First-principles data

TmCuB5O10 (Ibam) | r2SCAN | isochoric specific heat at 298 K 0.537 J/(g K)
Sr3LaRhO6 (R-3c) | r2SCAN | isochoric specific heat at 298 K 0.387 J/(g K)
CaBi2TiO6 (R3) | r2SCAN | isochoric specific heat at 298 K 0.340 J/(g K)
Sr2Ca3Sb4 (P21/c) | r2SCAN+rVV10 | isochoric specific heat at 298 K 0.278 J/(g K)
Ba3In2O6 (I4/mmm) | r2SCAN | isochoric specific heat at 298 K 0.325 J/(g K)
K2MnF6 (potassium hexafluoromanganate(IV)) (Fm-3m) | r2SCAN+U | isochoric specific heat at 298 K 0.761 J/(g K)
olivine-type NaSmGeO4 | r2SCAN | isochoric specific heat at 298 K 0.441 J/(g K)
TiO(IO3)2 (Cmc21) | r2SCAN+rVV10 | isochoric specific heat at 298 K 0.458 J/(g K)
clinopyroxene NaGe2VO6 | r2SCAN+U | isochoric specific heat at 298 K 0.581 J/(g K)
VSiO(PO4)2 (P4/ncc) | r2SCAN+U | isochoric specific heat at 298 K 0.697 J/(g K)
GdMoO4Cl (C2/m) | r2SCAN | isochoric specific heat at 298 K 0.392 J/(g K)